First-principles data

* Hf₄C₂Te (#166): r²SCAN per-atom electron population of the occupied Hf(5d) states 2.9, per-atom electron population of the occupied C(2p) states 3.4, C 2p-band center vs. E_F (occupied states) -3.78 eV, per-atom electron population of the occupied Te(5s) states 1.6, Te 5s-band center vs. E_F (occupied states) -12.77 eV, per-atom electron population of the occupied Te(5p) states 4.4
* TlSrFe₂Br₈ (#1): r2SCAN+U+rVV10 per-atom electron population of the occupied Tl(6s) states 2.0, centre of gravity of the occupied Tl 6s states with respect to the top of the valence band -4.04 eV, per-atom electron population of the occupied Tl(6p) states 0.8, per-atom electron population of the occupied Fe(3d) states 6.1, centre of gravity of the occupied Fe 3d states with respect to the top of the valence band -5.02 eV, per-atom electron population of the occupied Br(4p) states 5.5
* Zr6AuGa (Pm-3): r²SCAN per-atom electron population of the occupied Ga(4p) states 2.5, Ga 4p-band center vs. E_F (occupied states) -2.17 eV
* La₂Ir₉B₆ (#191): r²SCAN per-atom electron population of the occupied La(5d) states 2.0, La 5d-band center vs. E_F (occupied states) -3.38 eV, per-atom electron population of the occupied La(4f) states 0.2, La 4f-band center vs. E_F (occupied states) -2.29 eV, per-atom electron population of the occupied Ir(5d) states 7.8, Ir 5d-band center vs. E_F (occupied states) -3.54 eV
* Y₃Ni₂AuIn₃ (#189): r²SCAN per-atom electron population of the occupied In(5s) states 1.2, In 5s-band center vs. E_F (occupied states) -5.88 eV, per-atom electron population of the occupied In(5p) states 2.4, In 5p-band center vs. E_F (occupied states) -2.40 eV
* Cs₂CeUSe₆ (#225): r2SCAN+rVV10 per-atom electron population of the occupied Cs(5p) states 6.0, centre of gravity of the occupied Cs 5p states with respect to the top of the valence band -7.89 eV, per-atom electron population of the occupied Ce(5d) states 2.2, per-atom electron population of the occupied Ce(4f) states 1.1, centre of gravity of the occupied Ce 4f states with respect to the top of the valence band -1.22 eV, per-atom electron population of the occupied U(6d) states 2.9
* C11H18N2O3S2 (P-1): r2SCAN+rVV10 per-atom electron population of the occupied N(2p) states 3.2, centre of gravity of the occupied N 2p states with respect to the top of the valence band -5.36 eV, per-atom electron population of the occupied S(3p) states 4.1, centre of gravity of the occupied S 3p states with respect to the top of the valence band -2.06 eV
* KTaS₅ (#14): r²SCAN per-atom electron population of the occupied K(3p) states 6.0, centre of gravity of the occupied K 3p states with respect to the top of the valence band -13.34 eV, per-atom electron population of the occupied Ta(5d) states 3.7, per-atom electron population of the occupied S(3p) states 4.4, centre of gravity of the occupied S 3p states with respect to the top of the valence band -2.99 eV
* Y₂CoRhAl (#44): r²SCAN per-atom electron population of the occupied Y(4d) states 2.0, Y 4d-band center vs. E_F (occupied states) -2.21 eV, per-atom electron population of the occupied Co(3d) states 7.9, Co 3d-band center vs. E_F (occupied states) -1.63 eV, per-atom electron population of the occupied Rh(4d) states 8.5, Rh 4d-band center vs. E_F (occupied states) -2.65 eV
* C₁₅H₁₃Cl₂NO₂ (#2): r2SCAN+rVV10 per-atom electron population of the occupied C(2p) states 2.7, centre of gravity of the occupied C 2p states with respect to the top of the valence band -5.34 eV, per-atom electron population of the occupied H(1s) states 0.7, centre of gravity of the occupied H 1s states with respect to the top of the valence band -6.03 eV, per-atom electron population of the occupied O(2p) states 4.4, centre of gravity of the occupied O 2p states with respect to the top of the valence band -4.65 eV
* Ga₂ThCl₆ (#14): r2SCAN+rVV10 per-atom electron population of the occupied Ga(4s) states 1.9, centre of gravity of the occupied Ga 4s states with respect to the top of the valence band -2.09 eV, per-atom electron population of the occupied Ga(4p) states 0.8, per-atom electron population of the occupied Th(6d) states 2.0, per-atom electron population of the occupied Th(5f) states 0.6, centre of gravity of the occupied Th 5f states with respect to the top of the valence band -1.73 eV
* Pr₂Re₃B₆ (#15): r²SCAN per-atom electron population of the occupied Pr(5d) states 2.2, Pr 5d-band center vs. E_F (occupied states) -3.09 eV, per-atom electron population of the occupied Re(5d) states 5.8, Re 5d-band center vs. E_F (occupied states) -3.20 eV, per-atom electron population of the occupied B(2p) states 2.4, B 2p-band center vs. E_F (occupied states) -4.37 eV
* LaZn₁₁Al (#12): r²SCAN per-atom electron population of the occupied La(5d) states 3.4, La 5d-band center vs. E_F (occupied states) -2.36 eV, per-atom electron population of the occupied La(4f) states 0.2, La 4f-band center vs. E_F (occupied states) -1.84 eV, per-atom electron population of the occupied Zn(3d) states 10, Zn 3d-band center vs. E_F (occupied states) -7.86 eV
* LaTa7O19 (P-6c2): r²SCAN per-atom electron population of the occupied O(2p) states 4.9, centre of gravity of the occupied O 2p states with respect to the top of the valence band -2.39 eV
* MgPtAg (#12): r²SCAN per-atom electron population of the occupied Pt(5d) states 9.4, Pt 5d-band center vs. E_F (occupied states) -2.95 eV, per-atom electron population of the occupied Ag(4d) states 9.9, Ag 4d-band center vs. E_F (occupied states) -4.91 eV
* LaYAu₄ (#12): r²SCAN per-atom electron population of the occupied La(5d) states 2.3, La 5d-band center vs. E_F (occupied states) -2.90 eV, per-atom electron population of the occupied La(4f) states 0.2, La 4f-band center vs. E_F (occupied states) -2.72 eV, per-atom electron population of the occupied Y(4d) states 2.2, Y 4d-band center vs. E_F (occupied states) -3.12 eV
* HfTaCo2H6 (Amm2): r²SCAN per-atom electron population of the occupied Hf(5d) states 3.2, Hf 5d-band center vs. E_F (occupied states) -4.31 eV, per-atom electron population of the occupied Ta(5d) states 4.1, Ta 5d-band center vs. E_F (occupied states) -4.01 eV, per-atom electron population of the occupied Co(3d) states 7.9, Co 3d-band center vs. E_F (occupied states) -2.47 eV
* HoPtGe (Pnma): r²SCAN per-atom electron population of the occupied Ho(5d) states 2.1, Ho 5d-band center vs. E_F (occupied states) -2.99 eV, per-atom electron population of the occupied Pt(5d) states 8.9, Pt 5d-band center vs. E_F (occupied states) -3.82 eV, per-atom electron population of the occupied Ge(4s) states 1.4, Ge 4s-band center vs. E_F (occupied states) -9.21 eV
* Sc₄Zn₃In (#166): r²SCAN per-atom electron population of the occupied In(5p) states 3.1, In 5p-band center vs. E_F (occupied states) -2.34 eV
* La₆Rh₃Te (#11): r²SCAN per-atom electron population of the occupied La(5d) states 2.1, La 5d-band center vs. E_F (occupied states) -2.04 eV, per-atom electron population of the occupied La(4f) states 0.2, La 4f-band center vs. E_F (occupied states) -2.25 eV, per-atom electron population of the occupied Rh(4d) states 8.3, Rh 4d-band center vs. E_F (occupied states) -2.76 eV
* Mn₂RuIr₆ (#2): r²SCAN per-atom electron population of the occupied Mn(3d) states 5.6, Mn 3d-band center vs. E_F (occupied states) -2.99 eV, per-atom electron population of the occupied Ru(4d) states 7.2, Ru 4d-band center vs. E_F (occupied states) -3.24 eV, per-atom electron population of the occupied Ir(5d) states 7.9, Ir 5d-band center vs. E_F (occupied states) -3.86 eV
* La₅In (#189): r²SCAN per-atom electron population of the occupied In(5p) states 2.0, In 5p-band center vs. E_F (occupied states) -1.48 eV
* Rb2CeCuF8 (P-1): r2SCAN+U per-atom electron population of the occupied Rb(4p) states 6.0, centre of gravity of the occupied Rb 4p states with respect to the top of the valence band -7.46 eV, per-atom electron population of the occupied Ce(5d) states 1.1, centre of gravity of the occupied Ce 5d states with respect to the top of the valence band -3.41 eV, per-atom electron population of the occupied Ce(4f) states 0.8, centre of gravity of the occupied Ce 4f states with respect to the top of the valence band -2.20 eV
* Ca₄PdN (#15): r²SCAN per-atom electron population of the occupied Pd(4d) states 9.7, Pd 4d-band center vs. E_F (occupied states) -2.89 eV, per-atom electron population of the occupied N(2p) states 4.9, N 2p-band center vs. E_F (occupied states) -2.44 eV